Q: What does DFT (r2SCAN) give for RbHP2O6 (C2/c)?
A: The E above hull is 0.0 meV per atom, the cohesive energy of the solid is 4.86 eV/atom and the calculated density is 2.77 g/cc.

Task: estimate the DFT (r2SCAN) result for Bi2CdTcO6 (R3).
Answer: net magnetization 0.00 μB per atom

Q: What does DFT (r2SCAN) give for Zr4NbC4 (I4/m)?
A: The ħω_p (intraband, unscreened) is 3.67 eV, the minimum Drude plasma frequency over polarization directions is 3.47 eV, the lowest plasmon energy is 19.95 eV, the solar absorptance at zero transmittance is 51 %, the T_vis of a 10 nm film is 33 % and the width of the hyperbolic frequency range is 0.00 eV.

Task: estimate the DFT (PBEsol) result for InAlB2Sb2P2 (Pmm2).
Answer: mean atomic volume 19.6 Å³/atom